Simulation summary

| compound | space group | functional | result |
|---|---|---|---|
| Hg2Cd4Se5Te | P3m1 | Stillinger-Weber (force field) | unit-cell volume (Z = 1) 344.5 Å³ |
| Ga3PSb2 | Imm2 | DFT-LDA | unit cell volume (12 atoms) 297.8 Å³; volume per atom 24.81 Å³ |
| WB4 | P63/mmc | SCAN | unit cell volume (10 atoms) 81.80 Å³ |
| Li | Im-3m | GGA-PBE | unit cell volume (2 atoms) 40.31 Å³; volume per atom 20.16 Å³ |
| Na4Br3Cl | Pm-3m | GGA-PBEsol | cell volume V 201.5 Å³; number of atoms in the cell 8 |
| Ba6Bi3O2 | I4/mmm | r2SCAN meta-GGA | cell volume 814.5 Å³; number of formula units Z 2 |
| ditantalum pentoxide | I4_1/amd | GGA-PBEsol | cell volume 385.8 Å³; number of formula units Z 4; volume per atom 13.78 Å³ |
| Li4P4O8N4H4·4H2O | P-1 | r2SCAN meta-GGA | unit cell volume (36 atoms) 343.4 Å³ |
| CuGa4AlTe8 | P-42m | r2SCAN meta-GGA | cell volume V (Z = 1) 426.5 Å³ |
| In2Al3GaAs6 | C2 | GGA-PBEsol | volume of the unit cell (Z = 2) 587.2 Å³ |
| Sn4SbAs3S2Te8 | Cm | rev-vdW-DF2 | volume of the conventional unit cell (36 atoms) 1040 Å³; volume per atom 28.88 Å³ |
| GdNpTe4 | Imm2 | r2SCAN meta-GGA | unit-cell volume 380.8 Å³; number of formula units Z 2; volume per atom 31.73 Å³ |
| Nd3HoZr4O14 | R-3m | r2SCAN meta-GGA | volume of the unit cell (hexagonal axes) 904.9 Å³; number of formula units Z 3 |
| NiW3B4 | Cm | PET-OMat-S (machine-learned potential) | volume of the unit cell (16 atoms) 161.6 Å³; volume per atom 10.10 Å³ |
| Ni2In-type strontium difluoride | - | r2SCAN meta-GGA | unit cell volume (Z = 2) 83.88 Å³ |
| Sc2TaNbO8 | C2 | GGA-PBEsol | unit cell volume (24 atoms) 260.8 Å³ |
| Mo4S5Se3 | Cm | PBE+D3(BJ) | volume of the conventional unit cell 435.6 Å³; number of formula units Z 2 |
| chalcopyrite LiInSe2 | I-42d | r2SCAN+D3(BJ)-ATM | volume of the unit cell (Z = 4) 413.7 Å³; volume per atom 25.86 Å³ |
| 1T-cobalt ditelluride | - | r2SCAN+rVV10 | unit-cell volume (3 atoms) 67.41 Å³ |
| full-Heusler Fe2TiSi | - | GGA-PBE | unit cell volume 184.2 Å³; number of atoms in the cell 16 |
| Ba2AgNb3O10 | I-4m2 | r2SCAN meta-GGA | unit-cell volume 478.1 Å³; number of formula units Z 2 |
| Mg2CdHgTe2Se2 | P1 | GGA-PBEsol | cell volume 243.4 Å³; number of formula units Z 1 |
| FrAm(SO4)2 | P-1 | r2SCAN meta-GGA | unit cell volume (12 atoms) 224.3 Å³ |
| nickelous chloride | Fd-3m | r2SCAN+rVV10 | volume of the unit cell 935.5 Å³; number of atoms in the cell 48; volume per atom 19.49 Å³ |
| BaB2C8 | Cc | HSE06 hybrid DFT | cell volume V 585.2 Å³; number of atoms in the cell 44 |
| InGaB2N4 | I-42m | PET-OMat-S (machine-learned potential) | unit-cell volume (16 atoms) 150.2 Å³; volume per atom 9.391 Å³ |
| Ca3ScAlSb4 | Pnma | r2SCAN meta-GGA | volume of the conventional unit cell 1043 Å³; number of atoms in the cell 36; volume per atom 28.98 Å³ |
| LaNiGe2Si | I4mm | r2SCAN meta-GGA | unit-cell volume 181.5 Å³; number of atoms in the cell 10; volume per atom 18.15 Å³ |
| diamond cubic elemental silicon | - | PET-OMat-S (machine-learned potential) | conventional cell volume (8 atoms) 163.4 Å³ |
| La4Ti3O12 | R-3 | r2SCAN meta-GGA | cell volume V (hexagonal axes) 702.8 Å³; number of formula units Z 3 |
| Tl2Mn2VSe4 | C2/m | r2SCAN meta-GGA | unit cell volume (18 atoms) 439.0 Å³; volume per atom 24.39 Å³ |
| Ta5MoN6 | P-6 | PET-OMAD-S (machine-learned potential) | unit cell volume (Z = 1) 133.5 Å³ |